First-principles data

At the r2SCAN+rVV10 level, La2Ag2Sn3 [Cmcm] shows a magnetic moment of 0.0 μB/atom.
At the r2SCANh level, As$_7$Ca$_8$F$_8$Mg$_8$O$_{32}$Zr [C2] (remark: the magnetic order is undecided) shows a magnetic moment of 0.0 μB/atom.
According to TASK, K$_3$OsS$_4$ [I4/mmm] has a magnetic moment of 0.1 μB/atom.
At the r2SCAN level, CuSeO4 [P-1] shows a magnetic moment of 0.0 μB/atom.
At the WC level, AuCuRuV [Pmmm] shows a magnetic moment of 0.2 μB/atom.
At the SOGGA level, TiMnAl2 [P4/mmm] shows a magnetic moment of 0.6 μB/atom.
According to r2SCAN, EuS$_4$Y$_2$ [Pnma] has a magnetic moment of 1.0 μB/atom.
At the r2SCAN+U+rVV10 level, Cl$_6$Cs$_2$GaV [Fm$\bar{3}$m] shows a magnetic moment of 0.0 μB/atom.
According to r2SCAN, As$_2$CaSe$_4$ [C2] has a magnetic moment of 0.0 μB/atom.
According to PBE0, Ca7YF16 [Fm-3m] has a magnetic moment of 0.0 μB/atom.
At the HSE06 level, the (0001) surface of Ni2Se3 [R-3c] (5.2 Å film) (remark: doubtful: the cells may be in different spin or electronic states, so their differences needn't come from the stated change) shows a magnetic moment of 0.3 μB/atom.
At the r2SCAN level, orthorhombic MgN$_2$Si [Pna2$_1$] shows a magnetic moment of 0.0 μB/atom.